[r2SCAN] NaReO4 [I41/a]: energy above hull = 0.0 meV/atom, cohesive energy = 5.31 eV/atom, density = 5.49 g/cm³, formation energy with spin-orbit coupling = -1.971 eV/atom [experimental value: density 5.39 g/cm³ (298 K), formation enthalpy -249.4 kcal/mol (298 K)]
[r²SCAN+U shifted to the HSE06 gap] Ag(VO)2(PO4)2 [P21/c]: refractive index at long wavelengths = 2.01, electronic permittivity = 4.04, refractive index at 589 nm = 2.21, birefringence at long wavelengths = 0.129, birefringence at 589 nm = 0.253, onset of direct absorption at 1 per μm = 2.10 eV
[r2SCAN] tetragonal S12A7 [I-4]: largest electrons' part of the Pockels coefficient = 0.16 pm/V
[r2SCAN] ScNiPtSn [F-43m], 119Sn Mössbauer spectrum: isomer shift against CaSnO3 or SnO2 (Sn) = 1.31 mm/s, quadrupole splitting (Sn) = 0.00 mm/s
[r2SCAN] BaCaCdSb2 [Cmc21]: volume = 33.5 Å³ per atom
[r²SCAN with HSE06 band edges] trigonal MgZn7O8 [P3m1], antisite Mg on the Zn sublattice (MgZn), 1b site (1/3, 2/3, 0.5), under the growth conditions most favorable for the defect: formation energy with Fermi level at valence band top (charge 0) = 0.10 eV
[r2SCAN] cubic perovskite cesium strontium trifluoride: electron density of states mass = 0.47 m_e, effective density of conduction states at 300 K = 8.1e+18 per cm³, distance to the next conduction band = 1.16 eV, hole mass = 2.2 m_e, hole density of states mass = 27 m_e, effective density of valence states at 300 K = 3.5e+21 per cm³
[r2SCAN] tetragonal Ca2Cu4GeAs3 [P-4m2]: elastic constant (C11) = 133 GPa, elastic constant (C12) = 59.9 GPa, elastic constant (C13) = 64.3 GPa, elastic constant (C33) = 150 GPa, elastic constant (C44) = 26.0 GPa, elastic constant (C66) = 37.6 GPa
[r2SCAN] 2H-tungsten(IV) selenide, P replacing Se (PSe): transition level above valence band (0/-1) = 0.07 eV
[r2SCAN] CrB-type titanium monoboride: elastic constant (C11) = 428 GPa, elastic constant (C12) = 114 GPa, elastic constant (C13) = 86.0 GPa, elastic constant (C22) = 450 GPa, elastic constant (C23) = 59.9 GPa, elastic constant (C33) = 545 GPa
[r2SCAN] hexagonal CaMgGa4 [P-6m2]: elastic constant (C11) = 113 GPa, elastic constant (C12) = 57.7 GPa, elastic constant (C13) = 28.0 GPa, elastic constant (C33) = 85.4 GPa, elastic constant (C44) = 43.0 GPa
[HSE06+D3] berndtite (stannic sulfide) [P-3m1], +0.8% (10-10) biaxial strain: calculated smallest direct gap = 2.816 eV, energy relative to the unstrained cell = 0.566 meV/atom, mean in-plane stress, positive in tension = 0.579 GPa [experimental value: unstrained SnS2 (CdI2 type (C6), P-3m1): smallest direct gap 2.88 eV (direct transition, optical absorption)]
[r2SCAN] Ni13Cu3 [Amm2]: states at the Fermi level = 1.20 per eV per atom
[r2SCAN] monoclinic Ag2MnSe3 [C2/c]: volume = 21.9 Å³ per atom
[HSE06] monoclinic C6O3N6 [P21]: calculated band gap = 3.75 eV
[HSE06] tetragonal CdZrN2 [I41/amd]: calculated smallest direct gap = 2.725 eV